DFT results

Compound & Symmetry & Method & Volume of the unit cell (8 atoms) [Å³] & Volume per atom [Å³] \\
\hline
InYAs$_{2}$N$_{4}$ & P$\bar{4}$m2, #115 & PET-OMAD-S (machine-learned potential) & 103.0 & 12.87 \\